Simulation summary

According to DFT-r2SCAN, MoN$_{2}$Ti [P6$_{3}$/mmc, no. 194] has an enthalpy of formation of -1.08 eV per atom.
At the DFT-PBEsol level, In2Ga3As5 [Cm] shows an enthalpy of formation of -0.25 eV per atom.
According to r2SCAN+D4, SbCH$_{3}$Cl$_{2}$ [P2$_{1}$/m, no. 11] has an enthalpy of formation of -0.49 eV per atom.
At the DFT-r2SCAN level, ThCr2Si2-type As$_{2}$BaPd$_{2}$ (non-spin-polarized) shows an enthalpy of formation of -0.83 eV per atom.
At the PBE+U level, NiO$_{5}$PV [C2/c, no. 15] shows an enthalpy of formation of -2.26 eV per atom.
At the DFT-r2SCAN level, CaPd2As2 [P4/mmm] shows an enthalpy of formation of -0.77 eV per atom.
According to r2SCANh, K3Na(NO3)4 [R3] has an enthalpy of formation of -1.01 eV per atom.
At the DFT-r2SCAN level, Cl$_{4}$Cu$_{3}$ [P2$_{1}$/c, no. 14] shows an enthalpy of formation of -0.65 eV per atom.
According to DFT-r2SCAN, B$_{6}$Hf$_{2}$Zr [P6/mmm, no. 191] has an enthalpy of formation of -1.07 eV per atom.
At the r2SCAN+rVV10 level, TiTeS [P3m1] shows an enthalpy of formation of -1.19 eV per atom.
According to DFT-PBE, diamond-cubic Ge [Fd-3m] has an enthalpy of formation of 0.00 eV per atom.
According to DFT-PBE, Ru2Ti3 [I4/mmm] has an enthalpy of formation of -0.62 eV per atom.
According to DFT-HSE06, LiAuSe [Cmcm] has an enthalpy of formation of -0.71 eV per atom.
At the r2SCAN+U level, CoCs$_{2}$O$_{3}$ [P2$_{1}$/m, no. 11] shows an enthalpy of formation of -1.37 eV per atom.
At the SevenNet-0 (machine-learned potential) level, ordered Sc$_{0.5}$Al$_{0.5}$N [P4/nmm, no. 129] shows an enthalpy of formation of -1.52 eV per atom.
According to DFT-PBE, hydrogen silsesquioxane [P321, no. 150] has an enthalpy of formation of -1.77 eV per atom.
At the DFT-r2SCAN level, H$_{3}$LiMg [R3c, no. 161] shows an enthalpy of formation of -0.34 eV per atom.
According to DFT-PBEsol, Ca$_{3}$Pd [Cmcm, no. 63] has an enthalpy of formation of -0.41 eV per atom.
At the DFT-r2SCAN level, CuInMg [Pnma, no. 62] shows an enthalpy of formation of -0.10 eV per atom.
According to DFT-r2SCAN, GaSbO4 [I41md] has an enthalpy of formation of -1.80 eV per atom.
According to PET-OMat-S (machine-learned potential), Br$_{3}$ClH$_{4}$Sr$_{4}$ [I4mm, no. 107] has an enthalpy of formation of -1.52 eV per atom.
At the DFT-HSE06 level, double perovskite strontium aluminum tantalate [Fm$\bar{3}$m, no. 225] shows an enthalpy of formation of -3.17 eV per atom.
At the DFT-r2SCAN level, CCdS$_{3}$ [R$\bar{3}$c, no. 167] shows an enthalpy of formation of -0.09 eV per atom.
According to r2SCAN+rVV10, BeCl$_{4}$Hg$_{3}$Te$_{2}$ [P6$_{3}$mc, no. 186] has an enthalpy of formation of -0.88 eV per atom.